{"compound": "cubic LiZn(100)/cubic InSb(100)", "method": "r2SCAN+rVV10", "remark": "this method failed a lab check: work of separation", "W_sep [J m-2]": 1.57}
{"compound": "KZnAs", "space_group": "P6̄m2, #187", "method": "r2SCAN+rVV10", "ω_max [cm^-1]": 274, "maximum ω_LO(Γ) [cm^-1]": 274, "first moment of the normalized phonon density of states [cm^-1]": 137, "Debye temperature from the mean phonon frequency [K]": 263, "widest gap in the phonon density of states [cm^-1]": 8, "zero-point vibrational energy [meV/atom]": 25.5}